{"formula": "Hf₄PdZn₃", "sg": "P4/mmm", "xc": "r²SCAN", "stiffness matrix element C11 [GPa]": 159, "stiffness matrix element C12 [GPa]": 118, "stiffness matrix element C13 [GPa]": 120, "stiffness matrix element C33 [GPa]": 157, "stiffness matrix element C44 [GPa]": 68.1, "stiffness matrix element C66 [GPa]": 70.1}
{"formula": "SrCa₂Pd₇Pt₂", "sg": "R-3m", "xc": "r²SCAN", "stiffness matrix element C11 [GPa]": 165, "stiffness matrix element C12 [GPa]": 94.0, "stiffness matrix element C13 [GPa]": 88.5, "stiffness matrix element C33 [GPa]": 203, "stiffness matrix element C44 [GPa]": 39.9, "stiffness matrix element C14 [GPa]": 16.0}
{"formula": "V₂Mn₃Al", "sg": "P4/mmm", "xc": "r²SCAN", "stiffness matrix element C11 [GPa]": 160, "stiffness matrix element C12 [GPa]": 55.1, "stiffness matrix element C13 [GPa]": 43.9, "stiffness matrix element C33 [GPa]": 168, "stiffness matrix element C44 [GPa]": 96.0, "stiffness matrix element C66 [GPa]": 102}
{"formula": "Cu2HfTe2Se", "sg": "C2/m", "xc": "r²SCAN", "stiffness matrix element C11 [GPa]": 98.7, "stiffness matrix element C12 [GPa]": 28.8, "stiffness matrix element C13 [GPa]": 27.5, "stiffness matrix element C22 [GPa]": 107, "stiffness matrix element C23 [GPa]": 30.7, "stiffness matrix element C33 [GPa]": 71.2}
{"formula": "Ba₂TiSe₄", "sg": "P2₁/m", "xc": "r2SCAN+rVV10", "stiffness matrix element C44 [GPa]": 16.8, "stiffness matrix element C55 [GPa]": 22.3, "stiffness matrix element C66 [GPa]": 9.9, "stiffness matrix element C15 [GPa]": -15.3, "stiffness matrix element C25 [GPa]": -1.4, "stiffness matrix element C35 [GPa]": 4.8}
{"formula": "CaMgAg2Au4", "sg": "R-3m", "xc": "r²SCAN", "remark": "elastically unstable", "stiffness matrix element C11 [GPa]": 131, "stiffness matrix element C12 [GPa]": 76.8, "stiffness matrix element C13 [GPa]": 61.8, "stiffness matrix element C33 [GPa]": 121, "stiffness matrix element C44 [GPa]": 6.5, "stiffness matrix element C14 [GPa]": -16.9}
{"formula": "Zr₄GeSi₃", "sg": "Pm", "xc": "r²SCAN", "stiffness matrix element C11 [GPa]": 301, "stiffness matrix element C12 [GPa]": 74.7, "stiffness matrix element C13 [GPa]": 77.6, "stiffness matrix element C22 [GPa]": 244, "stiffness matrix element C23 [GPa]": 109, "stiffness matrix element C33 [GPa]": 235}
{"formula": "Mg₂InWO₆", "sg": "P1", "xc": "r2SCAN+U", "stiffness matrix element C45 [GPa]": 1.9, "stiffness matrix element C46 [GPa]": -2.1, "stiffness matrix element C56 [GPa]": 6.0}
{"formula": "AgPSe₄", "sg": "P-1", "xc": "r2SCAN+rVV10", "stiffness matrix element C45 [GPa]": -9.4, "stiffness matrix element C46 [GPa]": -6.4, "stiffness matrix element C56 [GPa]": 8.3}
{"formula": "Y₆BiAs₂P₃", "sg": "C2/m", "xc": "r²SCAN", "stiffness matrix element C44 [GPa]": 77.5, "stiffness matrix element C55 [GPa]": 47.7, "stiffness matrix element C66 [GPa]": 44.4, "stiffness matrix element C15 [GPa]": 14.8, "stiffness matrix element C25 [GPa]": -8.4, "stiffness matrix element C35 [GPa]": -7.7}
{"formula": "LiO2", "sg": "Pbca", "xc": "r²SCAN", "stiffness matrix element C11 [GPa]": 106, "stiffness matrix element C12 [GPa]": 28.2, "stiffness matrix element C13 [GPa]": 23.9, "stiffness matrix element C22 [GPa]": 126, "stiffness matrix element C23 [GPa]": 22.0, "stiffness matrix element C33 [GPa]": 49.8}
{"formula": "Na₂Mn(SO₄)₂", "sg": "C2/c", "xc": "r2SCAN+U", "stiffness matrix element C11 [GPa]": 88.2, "stiffness matrix element C12 [GPa]": 32.7, "stiffness matrix element C13 [GPa]": 28.3, "stiffness matrix element C22 [GPa]": 74.0, "stiffness matrix element C23 [GPa]": 29.0, "stiffness matrix element C33 [GPa]": 82.6}
{"formula": "Ca₈Zn₂Al", "sg": "Immm", "xc": "r²SCAN", "stiffness matrix element C55 [GPa]": 20.2, "stiffness matrix element C66 [GPa]": 21.7}
{"formula": "SbSI", "sg": "Pnma", "xc": "r2SCAN+rVV10", "remark": "elastically unstable", "stiffness matrix element C11 [GPa]": 26.4, "stiffness matrix element C12 [GPa]": 12.0, "stiffness matrix element C13 [GPa]": 11.8, "stiffness matrix element C22 [GPa]": 55.1, "stiffness matrix element C23 [GPa]": 5.0, "stiffness matrix element C33 [GPa]": 27.8}
{"formula": "Sr₄Zn₃Ga", "sg": "Pmm2", "xc": "r²SCAN", "stiffness matrix element C44 [GPa]": 18.0, "stiffness matrix element C55 [GPa]": 11.2, "stiffness matrix element C66 [GPa]": 14.4}
{"formula": "AgGaO(SeO4)", "sg": "C2/c", "xc": "r²SCAN", "stiffness matrix element C46 [GPa]": 2.8}
{"formula": "Sr₂Pd₃Au", "sg": "R-3m", "xc": "r²SCAN", "stiffness matrix element C11 [GPa]": 138, "stiffness matrix element C12 [GPa]": 62.5, "stiffness matrix element C13 [GPa]": 62.5, "stiffness matrix element C33 [GPa]": 155, "stiffness matrix element C44 [GPa]": 31.4, "stiffness matrix element C14 [GPa]": 7.9}
{"formula": "Ba₂Zn₂O₂TeSe", "sg": "P3m1", "xc": "r²SCAN", "stiffness matrix element C11 [GPa]": 90.7, "stiffness matrix element C12 [GPa]": 45.3, "stiffness matrix element C13 [GPa]": 29.6, "stiffness matrix element C33 [GPa]": 74.8, "stiffness matrix element C44 [GPa]": 24.6, "stiffness matrix element C14 [GPa]": 1.6}
{"formula": "K2SrCdSb2", "sg": "Pmc21", "xc": "r2SCAN+rVV10", "stiffness matrix element C11 [GPa]": 56.7, "stiffness matrix element C12 [GPa]": 19.5, "stiffness matrix element C13 [GPa]": 16.6, "stiffness matrix element C22 [GPa]": 49.0, "stiffness matrix element C23 [GPa]": 13.6, "stiffness matrix element C33 [GPa]": 42.8}
{"formula": "Na₂MgMnO₄", "sg": "P2/m", "xc": "r2SCAN+U", "stiffness matrix element C44 [GPa]": 71.8, "stiffness matrix element C55 [GPa]": 63.0, "stiffness matrix element C66 [GPa]": 104, "stiffness matrix element C15 [GPa]": -1.7, "stiffness matrix element C25 [GPa]": 10.6, "stiffness matrix element C35 [GPa]": -3.0}
{"formula": "Nb12InSb3", "sg": "Pmmm", "xc": "r²SCAN", "stiffness matrix element C44 [GPa]": 52.3, "stiffness matrix element C55 [GPa]": 49.4, "stiffness matrix element C66 [GPa]": 52.0}
{"formula": "LiB6O9F", "sg": "Pna21", "xc": "r²SCAN", "stiffness matrix element C44 [GPa]": 21.9, "stiffness matrix element C55 [GPa]": 41.5, "stiffness matrix element C66 [GPa]": 23.1}
{"formula": "MgCu₆Al₆", "sg": "Immm", "xc": "r²SCAN", "stiffness matrix element C44 [GPa]": 47.7, "stiffness matrix element C55 [GPa]": 58.6, "stiffness matrix element C66 [GPa]": 52.3}
{"formula": "Sr₄Fe₄O₁₁", "sg": "Cmmm", "xc": "r2SCAN+U", "stiffness matrix element C44 [GPa]": 62.0, "stiffness matrix element C55 [GPa]": 83.2, "stiffness matrix element C66 [GPa]": 84.0}
{"formula": "Rb2Ti4O9", "sg": "C2/m", "xc": "r²SCAN", "stiffness matrix element C11 [GPa]": 70.6, "stiffness matrix element C12 [GPa]": 46.5, "stiffness matrix element C13 [GPa]": 54.5, "stiffness matrix element C22 [GPa]": 212, "stiffness matrix element C23 [GPa]": 63.8, "stiffness matrix element C33 [GPa]": 153}
{"formula": "ScCoNiAl", "sg": "F-43m", "xc": "r²SCAN", "stiffness matrix element C11 [GPa]": 228, "stiffness matrix element C12 [GPa]": 87.2, "stiffness matrix element C44 [GPa]": 93.0}
{"formula": "V₆MoSi", "sg": "Pm-3", "xc": "r²SCAN", "stiffness matrix element C11 [GPa]": 307, "stiffness matrix element C12 [GPa]": 155, "stiffness matrix element C44 [GPa]": 73.7}
{"formula": "Sr3In4Ga2", "sg": "C2/m", "xc": "r²SCAN", "stiffness matrix element C11 [GPa]": 74.1, "stiffness matrix element C12 [GPa]": 24.5, "stiffness matrix element C13 [GPa]": 15.4, "stiffness matrix element C22 [GPa]": 87.9, "stiffness matrix element C23 [GPa]": 26.3, "stiffness matrix element C33 [GPa]": 69.0}
{"formula": "Ca₂CuAu", "sg": "Amm2", "xc": "r²SCAN", "stiffness matrix element C44 [GPa]": 23.8, "stiffness matrix element C55 [GPa]": 26.6, "stiffness matrix element C66 [GPa]": 23.9}
{"formula": "C₁₄H₁₁N₃S₂", "sg": "P-1", "xc": "r2SCAN+rVV10", "stiffness matrix element C11 [GPa]": 20.5, "stiffness matrix element C12 [GPa]": 9.6, "stiffness matrix element C13 [GPa]": 3.0, "stiffness matrix element C22 [GPa]": 34.2, "stiffness matrix element C23 [GPa]": 8.4, "stiffness matrix element C33 [GPa]": 48.9}
{"formula": "Ti₃Pd₂Cu", "sg": "Cmmm", "xc": "r²SCAN", "stiffness matrix element C11 [GPa]": 181, "stiffness matrix element C12 [GPa]": 128, "stiffness matrix element C13 [GPa]": 134, "stiffness matrix element C22 [GPa]": 183, "stiffness matrix element C23 [GPa]": 133, "stiffness matrix element C33 [GPa]": 223}
{"formula": "Ba3Sc(CO3)F7", "sg": "Cmcm", "xc": "r²SCAN", "stiffness matrix element C11 [GPa]": 105, "stiffness matrix element C12 [GPa]": 62.0, "stiffness matrix element C13 [GPa]": 41.2, "stiffness matrix element C22 [GPa]": 87.0, "stiffness matrix element C23 [GPa]": 52.6, "stiffness matrix element C33 [GPa]": 78.3}